DFT results

crystal & space group & method & result \\
\hline
ZnAs & P-1 & r2SCAN & rigidity modulus 30.4 GPa; Young modulus 77.7 GPa; Poisson's ratio 0.28; D_calc 5.60 g/cm3; bulk modulus −V(∂P/∂V) 53.7 GPa; A^U 2.2 \\
HfV6P4 & P-6m2 & r2SCAN & rigidity modulus 87.2 GPa; Young modulus 226 GPa; Poisson's ratio 0.30; D_calc 6.79 g/cm3; bulk modulus −V(∂P/∂V) 184 GPa; A^U 0.50 \\
La6Sr21O26 & I4/mmm & r2SCAN & rigidity modulus 57 GPa; Young modulus 142 GPa \\
InPdLi2 & F-43m & r2SCAN & rigidity modulus 21.7 GPa; Young modulus 58.7 GPa; Poisson's ratio 0.35; D_calc 6.08 g/cm3; bulk modulus −V(∂P/∂V) 65.8 GPa; A^U 4.0 \\
PtIrTi6 & Pm-3 & r2SCAN & rigidity modulus 58.6 GPa; Young modulus 158 GPa; Poisson's ratio 0.35; D_calc 8.86 g/cm3; bulk modulus −V(∂P/∂V) 170 GPa; A^U 0.36 \\
Mn2Sc & Fd-3m & r2SCAN & rigidity modulus 55.6 GPa; Young modulus 129 GPa; Poisson's ratio 0.16; D_calc 4.94 g/cm3; bulk modulus −V(∂P/∂V) 62.5 GPa; A^U 0.05 \\
rosiaite (lead metaantimonate) & - & r2SCAN & rigidity modulus 47.7 GPa; Young modulus 124 GPa; Poisson's ratio 0.30; D_calc 6.85 g/cm3; bulk modulus −V(∂P/∂V) 93.7 GPa; A^U 1.1 \\
FeLuC2 & Amm2 & PBEsol & rigidity modulus 97 GPa; Young modulus 248 GPa \\
CoLa2Sr & R-3m & r2SCAN & rigidity modulus 7.1 GPa; Young modulus 19.2 GPa; Poisson's ratio 0.35; D_calc 4.74 g/cm3; bulk modulus −V(∂P/∂V) 20.9 GPa; A^U 1.8 \\
Sn2InMg & P4/mmm & r2SCAN & rigidity modulus 8.7 GPa; Young modulus 24.6 GPa; Poisson's ratio 0.41; D_calc 6.16 g/cm3; bulk modulus −V(∂P/∂V) 45.6 GPa; A^U 1.1 \\
InZn2Ca3 & P4/mmm & r2SCAN & rigidity modulus 24.8 GPa; Young modulus 61.0 GPa; Poisson's ratio 0.23; D_calc 3.94 g/cm3; bulk modulus −V(∂P/∂V) 37.2 GPa; A^U 1.2 \\
silver chromium disulfide & R-3m & r2SCAN & rigidity modulus 21.5 GPa; Young modulus 59.1 GPa; Poisson's ratio 0.37; D_calc 4.75 g/cm3; bulk modulus −V(∂P/∂V) 70.7 GPa; A^U 11 \\
titanium monoxide & P-62m & r2SCAN & rigidity modulus 145 GPa; Young modulus 360 GPa \\
V3Si2O9H4 & P31m & r2SCAN+U & rigidity modulus 28 GPa; Young modulus 73 GPa \\
MnZn4Te5 & Cm & r2SCAN+rVV10 & rigidity modulus 21.5 GPa; Young modulus 56.4 GPa; Poisson's ratio 0.31; D_calc 5.53 g/cm3; bulk modulus −V(∂P/∂V) 50.0 GPa; A^U 0.66 \\
AlPtSc2 & P4/mmm & r2SCAN & rigidity modulus 51 GPa; Young modulus 133 GPa \\